Computed values

| crystal | symmetry | theory | result |
|---|---|---|---|
| tetragonal Sr2Pt4Ga3P | P-4m2 | r2SCAN | unscreened Drude plasma frequency ħω_p 4.33 eV; lowest principal unscreened plasma frequency 2.61 eV; ħω of the lowest plasmon 12.36 eV; localised surface plasmon Q factor (−ε_1/ε_2) for 633 nm light 0.52; fraction of incident sunlight absorbed by an opaque specimen 38 %; visible light transmittance of a 10 nm film 31 % |
| orthorhombic SrMg4Ag | Pmma | r2SCAN | unscreened Drude plasma frequency ħω_p 4.67 eV; lowest principal unscreened plasma frequency 3.36 eV; ħω of the lowest plasmon 9.40 eV; localised surface plasmon Q factor (−ε_1/ε_2) for 633 nm light 0.89; fraction of incident sunlight absorbed by an opaque specimen 24 %; visible light transmittance of a 10 nm film 27 % |
| rhombohedral Ni2AgSi4 | R-3m | r2SCAN | unscreened Drude plasma frequency ħω_p 5.60 eV; lowest principal unscreened plasma frequency 3.29 eV; ħω of the lowest plasmon 18.27 eV; fraction of incident sunlight absorbed by an opaque specimen 45 %; visible light transmittance of a 10 nm film 26 %; width of the photon-energy range with hyperbolic dispersion 0.00 eV |
| tetragonal Zr2Ni2Pd | P4/mbm | r2SCAN | unscreened Drude plasma frequency ħω_p 3.64 eV; lowest principal unscreened plasma frequency 3.18 eV; ħω of the lowest plasmon 10.08 eV; fraction of incident sunlight absorbed by an opaque specimen 42 %; visible light transmittance of a 10 nm film 24 %; width of the photon-energy range with hyperbolic dispersion 0.00 eV |
| tetragonal Sc4Si2N | I4/mmm | r2SCAN | unscreened Drude plasma frequency ħω_p 2.38 eV; ħω of the lowest plasmon 15.19 eV; fraction of incident sunlight absorbed by an opaque specimen 54 %; visible light transmittance of a 10 nm film 30 %; width of the photon-energy range with hyperbolic dispersion 0.00 eV; average interband ε₂ between 800 and 2500 nm 18 |
| rhombohedral CaPd4In2Al | R-3m | r2SCAN | unscreened Drude plasma frequency ħω_p 6.18 eV; lowest principal unscreened plasma frequency 5.09 eV; ħω of the lowest plasmon 12.09 eV; localised surface plasmon Q factor (−ε_1/ε_2) for 633 nm light 0.88; fraction of incident sunlight absorbed by an opaque specimen 30 %; visible light transmittance of a 10 nm film 45 % |
| tetragonal Ta3Mn2 | P4/mmm | r2SCAN | unscreened Drude plasma frequency ħω_p 4.32 eV; lowest principal unscreened plasma frequency 3.27 eV; ħω of the lowest plasmon 22.16 eV; fraction of incident sunlight absorbed by an opaque specimen 42 %; visible light transmittance of a 10 nm film 14 %; width of the photon-energy range with hyperbolic dispersion 0.00 eV |
| monoclinic Sr4Pd2Ag5 | P2/m | r2SCAN | unscreened Drude plasma frequency ħω_p 4.42 eV; lowest principal unscreened plasma frequency 3.96 eV; ħω of the lowest plasmon 7.33 eV; localised surface plasmon Q factor (−ε_1/ε_2) for 633 nm light 0.39; fraction of incident sunlight absorbed by an opaque specimen 42 %; visible light transmittance of a 10 nm film 42 % |
| Y3NiIr | C2/m | r2SCAN | unscreened Drude plasma frequency ħω_p 2.57 eV; lowest principal unscreened plasma frequency 1.97 eV; ħω of the lowest plasmon 13.67 eV; localised surface plasmon Q factor (−ε_1/ε_2) for 633 nm light 0.01; fraction of incident sunlight absorbed by an opaque specimen 43 %; visible light transmittance of a 10 nm film 26 % |
| tetragonal YNbGe | P4/nmm | r2SCAN | unscreened Drude plasma frequency ħω_p 3.63 eV; lowest principal unscreened plasma frequency 2.23 eV; ħω of the lowest plasmon 16.44 eV; fraction of incident sunlight absorbed by an opaque specimen 50 %; visible light transmittance of a 10 nm film 23 %; width of the photon-energy range with hyperbolic dispersion 0.00 eV |
| tetragonal Ca4As2N | I4/mmm | r2SCAN | unscreened Drude plasma frequency ħω_p 2.45 eV; lowest principal unscreened plasma frequency 1.97 eV; ħω of the lowest plasmon 1.57 eV; width of the transparency window above the plasmon 1.29 eV; fraction of incident sunlight absorbed by an opaque specimen 68 %; visible light transmittance of a 10 nm film 94 % |
| Au4Zn4Sn | I4/m | r2SCAN | unscreened Drude plasma frequency ħω_p 7.20 eV; lowest principal unscreened plasma frequency 7.13 eV; ħω of the lowest plasmon 11.17 eV; localised surface plasmon Q factor (−ε_1/ε_2) for 633 nm light 1.4; fraction of incident sunlight absorbed by an opaque specimen 18 %; visible light transmittance of a 10 nm film 18 % |
| tetragonal Sc5Ir4Ga | P4/mmm | r2SCAN | unscreened Drude plasma frequency ħω_p 3.50 eV; lowest principal unscreened plasma frequency 3.36 eV; ħω of the lowest plasmon 12.83 eV; localised surface plasmon Q factor (−ε_1/ε_2) for 633 nm light 0.49; fraction of incident sunlight absorbed by an opaque specimen 41 %; visible light transmittance of a 10 nm film 34 % |
| Ca12Rh5 | I4/m | r2SCAN | unscreened Drude plasma frequency ħω_p 2.24 eV; lowest principal unscreened plasma frequency 2.13 eV; ħω of the lowest plasmon 9.43 eV; localised surface plasmon Q factor (−ε_1/ε_2) for 633 nm light 0.25; fraction of incident sunlight absorbed by an opaque specimen 44 %; visible light transmittance of a 10 nm film 33 % |
| tetragonal ScZr2AuN | P4/mmm | r2SCAN | unscreened Drude plasma frequency ħω_p 3.21 eV; lowest principal unscreened plasma frequency 2.32 eV; ħω of the lowest plasmon 13.54 eV; fraction of incident sunlight absorbed by an opaque specimen 49 %; visible light transmittance of a 10 nm film 21 %; width of the photon-energy range with hyperbolic dispersion 0.00 eV |
| orthorhombic Sc3CuSi2 | Pnma | r2SCAN | unscreened Drude plasma frequency ħω_p 1.85 eV; lowest principal unscreened plasma frequency 1.73 eV; ħω of the lowest plasmon 15.29 eV; localised surface plasmon Q factor (−ε_1/ε_2) for 633 nm light 0.01; fraction of incident sunlight absorbed by an opaque specimen 48 %; visible light transmittance of a 10 nm film 28 % |
| rhombohedral BaMgAu4Zn2 | R-3m | r2SCAN | unscreened Drude plasma frequency ħω_p 5.18 eV; lowest principal unscreened plasma frequency 3.10 eV; localised surface plasmon Q factor (−ε_1/ε_2) for 633 nm light 1.2; fraction of incident sunlight absorbed by an opaque specimen 27 %; visible light transmittance of a 10 nm film 35 %; width of the photon-energy range with hyperbolic dispersion 0.00 eV |
| tetragonal MnAu7 | I4/mmm | r2SCAN | unscreened Drude plasma frequency ħω_p 7.31 eV; lowest principal unscreened plasma frequency 6.79 eV; localised surface plasmon Q factor (−ε_1/ε_2) for 633 nm light 1.1; fraction of incident sunlight absorbed by an opaque specimen 27 %; visible light transmittance of a 10 nm film 39 %; width of the photon-energy range with hyperbolic dispersion 0.00 eV |
| Ba2NiIrIn4 | Amm2 | r2SCAN | unscreened Drude plasma frequency ħω_p 3.48 eV; lowest principal unscreened plasma frequency 3.08 eV; ħω of the lowest plasmon 10.72 eV; localised surface plasmon Q factor (−ε_1/ε_2) for 633 nm light 0.32; fraction of incident sunlight absorbed by an opaque specimen 43 %; visible light transmittance of a 10 nm film 38 % |
| tetragonal Sc4PS3 | I4/mmm | r2SCAN | unscreened Drude plasma frequency ħω_p 5.10 eV; lowest principal unscreened plasma frequency 3.23 eV; ħω of the lowest plasmon 2.15 eV; width of the transparency window above the plasmon 0.00 eV; localised surface plasmon Q factor (−ε_1/ε_2) for 633 nm light 0.98; fraction of incident sunlight absorbed by an opaque specimen 40 % |
| tetragonal LaZrIr2Al | I-4m2 | r2SCAN | unscreened Drude plasma frequency ħω_p 3.57 eV; lowest principal unscreened plasma frequency 2.88 eV; ħω of the lowest plasmon 14.12 eV; fraction of incident sunlight absorbed by an opaque specimen 45 %; visible light transmittance of a 10 nm film 23 %; width of the photon-energy range with hyperbolic dispersion 0.00 eV |
| orthorhombic LaY2Zn4Si4 | Immm | r2SCAN | unscreened Drude plasma frequency ħω_p 3.46 eV; lowest principal unscreened plasma frequency 3.16 eV; ħω of the lowest plasmon 14.67 eV; fraction of incident sunlight absorbed by an opaque specimen 47 %; visible light transmittance of a 10 nm film 25 %; width of the photon-energy range with hyperbolic dispersion 0.00 eV |
| Ti4AuC2Bi | P-6m2 | r2SCAN | unscreened Drude plasma frequency ħω_p 3.49 eV; lowest principal unscreened plasma frequency 2.79 eV; ħω of the lowest plasmon 15.21 eV; localised surface plasmon Q factor (−ε_1/ε_2) for 633 nm light 0.23; fraction of incident sunlight absorbed by an opaque specimen 42 %; visible light transmittance of a 10 nm film 29 % |
| orthorhombic Y3Pt3In2Sn | Amm2 | r2SCAN | unscreened Drude plasma frequency ħω_p 3.81 eV; lowest principal unscreened plasma frequency 2.53 eV; ħω of the lowest plasmon 13.83 eV; fraction of incident sunlight absorbed by an opaque specimen 48 %; visible light transmittance of a 10 nm film 24 %; width of the photon-energy range with hyperbolic dispersion 0.00 eV |